{"compound": "MnFe₂B", "space_group": "Pnma, #62", "method": "PBE", "maximum local magnetic moment [Bohr magnetons]": 1.77, "saturation magnetization [T]": 1.19, "absolute spin polarisation at the Fermi level [%]": 62, "energy gain of the FM state over the most stable alternative spin configuration [meV per magnetic atom]": 0.0}
{"compound": "Ag₉FeO₁₀", "space_group": "C2/m, #12", "method": "r2SCAN+U", "maximum local magnetic moment [Bohr magnetons]": 4.00, "saturation magnetization [T]": 0.00, "absolute spin polarisation at the Fermi level [%]": 0.0, "energy gain of the FM state over the most stable alternative spin configuration [meV per magnetic atom]": -28}
{"compound": "Li3Co2RuO6", "space_group": "C2", "method": "r2SCAN+U", "remark": "the magnetic order is undecided", "maximum local magnetic moment [Bohr magnetons]": 2.63, "saturation magnetization [T]": 0.00, "energy gain of the FM state over the most stable alternative spin configuration [meV per magnetic atom]": -27}
{"compound": "Co3Ge", "space_group": "Pm-3m", "method": "r2SCAN", "maximum local magnetic moment [Bohr magnetons]": 1.68, "absolute spin polarisation at the Fermi level [%]": 48}
{"compound": "12R-Rb2LiFeF6", "space_group": "R-3m", "method": "r2SCAN+U", "remark": "the magnetic order is undecided", "maximum local magnetic moment [Bohr magnetons]": 4.10, "saturation magnetization [T]": 0.00, "energy gain of the FM state over the most stable alternative spin configuration [meV per magnetic atom]": 0.0}
{"compound": "NiMn₂ReO₆", "space_group": "R3, #146", "method": "r2SCAN+U", "maximum local magnetic moment [Bohr magnetons]": 4.08, "saturation magnetization [T]": 0.00, "energy gain of the FM state over the most stable alternative spin configuration [meV per magnetic atom]": -15.9}
{"compound": "K₂NbP₂", "space_group": "Ibam, #72", "method": "r2SCAN+rVV10", "remark": "the magnetic order is undecided", "maximum local magnetic moment [Bohr magnetons]": 0.56, "saturation magnetization [T]": 0.00, "energy gain of the FM state over the most stable alternative spin configuration [meV per magnetic atom]": -1}
{"compound": "PbTcO3", "space_group": "Imma", "method": "r2SCAN", "maximum local magnetic moment [Bohr magnetons]": 1.52, "saturation magnetization [T]": 0.00, "energy gain of the FM state over the most stable alternative spin configuration [meV per magnetic atom]": -307}